Simulation summary

CdBeTe2 in I-42d, at 300 K; r2SCAN+rVV10; 50% thermal conductivity accumulation frequency 28 cm^-1; 90% thermal conductivity accumulation frequency 96 cm^-1
CuPdO2 in Pmna, at 300 K; r2SCAN; 50% thermal conductivity accumulation frequency 75 cm^-1; 90% thermal conductivity accumulation frequency 165 cm^-1